* SrAl2As2 (space group R-3m), temperature: 300, grain: 50: r²SCAN r2SCAN BTE lattice thermal conductivity along c at room temperature 9.71 W m⁻¹ K⁻¹, r2SCAN lattice thermal conductivity for 50 nm grains normalized to the bulk value at room temperature 53 %